| Formula | Space group | Functional | Volume-normalised absorption cross-section of a small spherical particle in water over 400–700 nm [μm²/μm³] | Volume-normalised absorption cross-section of a small spherical particle in water over 700–1350 nm [μm²/μm³] |
|---|---|---|---|---|
| rhombohedral Ti6V7 | R-3m, rhombohedral | r²SCAN | 11 | 3.9 |
| Nb3Ni3Rh2 | Pmmm | r²SCAN | 9.2 | 2.7 |
| monoclinic Sc2Pt2Al3Si | Cm, monoclinic | r²SCAN | 15 | 4.6 |
| orthorhombic SnTe | Cmcm, orthorhombic | r²SCAN+rVV10 | 7.4 | 1.4 |
| ScPdSn2 | I4/mmm | r²SCAN | 14 | 3.4 |
| rhombohedral BaCu2Zn | R3m, rhombohedral | r²SCAN | 28 | 5.9 |
| monoclinic Li2CeFeH8 | P2/m, monoclinic | r²SCAN | 4.0 | 1.0 |
| tetragonal Nb5AlP2 | I4/mcm, tetragonal | r²SCAN | 13 | 4.9 |
| tetragonal IrCuZn2 | P4/mmm, tetragonal | r²SCAN | 17 | 6.5 |
| HfNiRhZn | F-43m | r²SCAN | 15 | 7.6 |
| tetragonal BaAuSn3 | I4mm, tetragonal | r²SCAN | 13 | 4.3 |
| BaMg4Ge2 | P42/mnm | r²SCAN | 14 | 4.4 |